| Compound | Space group | Functional | Remark | Result |
|---|---|---|---|---|
| PbLaS2F | P4/nmm | r²SCAN+SOC | doubtful: the gap is so narrow that the bands may be inverted | orientationally averaged effective hole mass (harmonic average) 0.973 m0 |
| zinc aluminum selenide | #82 | an independent-particle absorption spectrum (r²SCAN+rVV10, shifted to G0W0's gap) | - | reciprocal dispersive power 21.0; photon energy at which the absorption coefficient reaches 1 μm⁻¹ 4.00 eV; zero-frequency birefringence at the independent-particle level 0.001; spread in the absorption edge across light polarizations 0.03 eV; zero-frequency IPA refractive index n(0) 2.31; ion-clamped dielectric constant within the independent-particle approximation (IPA) 5.35 |
| SrYAu2Ga4 | Amm2 | DFT (r2SCAN) | - | ω_p 3.60 eV; RMS Fermi velocity 6.58 ×10⁵ m/s; ρ_0λ product 26.3 ×10⁻¹⁶ Ω m²; smallest intraband plasma frequency 3.52 eV; largest principal plasma frequency 3.68 eV; product of resistivity and electron mean free path along the most favourable axis 23.3 ×10⁻¹⁶ Ω m² |
| SbNS | P21/c | r²SCAN+rVV10 | - | band gap pressure coefficient -297 meV/GPa; computed dE_g/d ln V 1.91 eV; computed direct-gap volume deformation potential a_V -0.96 eV; bulk modulus −V(∂P/∂V) 6.4 GPa |